{"formula": "La(SH)3", "sg": "P63/m", "xc": "r2SCAN meta-GGA", "CV,m at 50 K [J/(mol K)]": 30.8, "CV,m at 100 K [J/(mol K)]": 71.4, "CV,m at 200 K [J/(mol K)]": 112.7, "CV,m at 298 K [J/(mol K)]": 129.5, "CV,m at 600 K [J/(mol K)]": 145.6, "CV,m at 1000 K [J/(mol K)]": 155.4}
{"formula": "Ti-Ta-Mo compound Ti₆TaMo₂", "sg": "C2/m", "xc": "r2SCAN meta-GGA", "energy above hull (E_hull) [meV/atom]": 22, "cohesive energy Ec [eV per atom]": 5.31, "density of states at the Fermi level [per eV per atom]": 1.15, "unrenormalized Sommerfeld coefficient γ0 [mJ/(mol K²)]": 24.48, "mass per unit volume [g/cm³]": 7.25, "formation energy E_f calculated with spin–orbit coupling (SOC) [eV per atom]": -0.055}
{"formula": "D022 VNi3", "sg": "I4/mmm", "xc": "PBEsol+DMFT", "γel [mJ/(mol K²)]": 7.616}
{"formula": "La-Rh-Sn compound LaRh₃Sn₂", "sg": "Imma", "xc": "r2SCAN meta-GGA", "energy above hull (E_hull) [meV/atom]": 49, "cohesive energy Ec [eV per atom]": 5.18, "density of states at the Fermi level [per eV per atom]": 0.18, "unrenormalized Sommerfeld coefficient γ0 [mJ/(mol K²)]": 2.52, "mass per unit volume [g/cm³]": 9.40, "formation energy E_f calculated with spin–orbit coupling (SOC) [eV per atom]": -0.711}